{"compound": "tantalum platinum silicide (TaPt6Si4)", "space_group": "P-6m2", "method": "DFT (PBEsol)", "unit cell volume [Å³]": 163.5, "number of atoms in the cell": 11}
{"compound": "barium lead titanium oxide (BaPbTi2O6)", "space_group": "P4mm", "method": "DFT (r2SCAN)", "unit cell volume [Å³]": 127.3, "number of atoms in the cell": 10}
{"compound": "Sn5Se5S", "space_group": "C2/m", "method": "PET-MAD-S 1.6 (machine-learned potential)", "unit cell volume [Å³]": 596.6, "number of atoms in the cell": 22}
{"compound": "silver telluride (AgTe)", "space_group": "P63mc", "method": "MACE-MPA-0 (machine-learned potential)", "unit cell volume [Å³]": 129.7, "number of formula units Z": 2}
{"compound": "wurtzite GaP", "method": "GFN1-xTB (tight binding)", "unit cell volume (4 atoms) [Å³]": 90.13}
{"compound": "YbCrO3 orthochromite", "method": "r2SCAN+U", "unit cell volume [Å³]": 214.2, "number of atoms in the cell": 20}
{"compound": "Fe-Cd compound Fe2Cd", "space_group": "Fd-3m", "method": "DFT (r2SCAN)", "unit cell volume [Å³]": 354.5, "number of formula units Z": 8}
{"compound": "SbAsSe4", "space_group": "Cm", "method": "PET-MAD-S 1.6+D3(BJ) (machine-learned potential)", "unit cell volume (24 atoms) [Å³]": 645.1}
{"compound": "bcc Fe", "space_group": "Im-3m", "method": "DFT (PBEsol)", "unit cell volume [Å³]": 21.97, "number of atoms in the cell": 2}
{"compound": "cesium lithium cobalt fluoride (Cs2LiCo3F12)", "space_group": "C2/m", "method": "PBE+U", "unit cell volume (Z = 2) [Å³]": 560.5, "volume per atom [Å³]": 15.57}
{"compound": "sodium calcium nickel arsenide (Na3Ca3NiAs4)", "space_group": "P63mc", "method": "DFT (PBE)", "unit cell volume (22 atoms) [Å³]": 535.9}
{"compound": "Au-In compound Au2In", "space_group": "P63/mmc", "method": "DFT (r2SCAN)", "unit cell volume (Z = 2) [Å³]": 115.1}